{"formula": "Ba2NbO6Sr", "sg": "C2/m", "xc": "r2SCAN", "⟨V_Bader⟩(Ba) [Å³]": 24.2, "⟨V_Bader⟩(Sr) [Å³]": 15.8, "⟨V_Bader⟩(Nb) [Å³]": 8.8, "⟨V_Bader⟩(O) [Å³]": 15.2}
{"formula": "AsCs3", "sg": "P63cm", "xc": "r²SCAN+rVV10", "⟨V_Bader⟩(Cs) [Å³]": 42.0, "⟨V_Bader⟩(As) [Å³]": 55.7}
{"formula": "CaLa2P6Ru6", "sg": "Immm", "xc": "r2SCAN", "⟨V_Bader⟩(Ca) [Å³]": 13.6, "⟨V_Bader⟩(La) [Å³]": 21.2, "⟨V_Bader⟩(Ru) [Å³]": 16.6, "⟨V_Bader⟩(P) [Å³]": 17.6}
{"formula": "CuPdScY", "sg": "F-43m", "xc": "r2SCAN", "⟨V_Bader⟩(Y) [Å³]": 15.2, "⟨V_Bader⟩(Sc) [Å³]": 12.1, "⟨V_Bader⟩(Pd) [Å³]": 27.8, "⟨V_Bader⟩(Cu) [Å³]": 22.3}
{"formula": "Ag5Ga7", "sg": "C2/m", "xc": "r2SCAN", "⟨V_Bader⟩(Ag) [Å³]": 19.9, "⟨V_Bader⟩(Ga) [Å³]": 17.1}
{"formula": "C8H24O12Si8", "sg": "R-3", "xc": "r²SCAN+rVV10", "⟨V_Bader⟩(H) [Å³]": 7.5, "⟨V_Bader⟩(Si) [Å³]": 3.1, "⟨V_Bader⟩(C) [Å³]": 14.7, "⟨V_Bader⟩(O) [Å³]": 18.4}
{"formula": "Ca2CdCl6", "sg": "C2/m", "xc": "r²SCAN+rVV10", "⟨V_Bader⟩(Ca) [Å³]": 13.1, "⟨V_Bader⟩(Cd) [Å³]": 16.2, "⟨V_Bader⟩(Cl) [Å³]": 32.6}
{"formula": "BaO8P2Rh", "sg": "C2/m", "xc": "r2SCAN", "⟨V_Bader⟩(Ba) [Å³]": 24.9, "⟨V_Bader⟩(Rh) [Å³]": 10.6, "⟨V_Bader⟩(P) [Å³]": 2.9, "⟨V_Bader⟩(O) [Å³]": 14.9}
{"formula": "scheelite GeO4Zr", "xc": "r2SCAN", "⟨V_Bader⟩(Zr) [Å³]": 9.7, "⟨V_Bader⟩(Ge) [Å³]": 6.8, "⟨V_Bader⟩(O) [Å³]": 11.6}
{"formula": "LaNiAuGa2", "sg": "P4/nmm", "xc": "r2SCAN", "⟨V_Bader⟩(La) [Å³]": 21.6, "⟨V_Bader⟩(Ni) [Å³]": 16.9, "⟨V_Bader⟩(Au) [Å³]": 23.1, "⟨V_Bader⟩(Ga) [Å³]": 16.7}
{"formula": "Al7La3Mg2", "sg": "R-3m", "xc": "r2SCAN", "⟨V_Bader⟩(La) [Å³]": 24.7, "⟨V_Bader⟩(Mg) [Å³]": 7.3, "⟨V_Bader⟩(Al) [Å³]": 25.1}
{"formula": "ordered Ta0.5Nb0.5Zn2", "sg": "F-43m", "xc": "r2SCAN", "⟨V_Bader⟩(Ta) [Å³]": 17.5, "⟨V_Bader⟩(Nb) [Å³]": 16.4, "⟨V_Bader⟩(Zn) [Å³]": 13.5}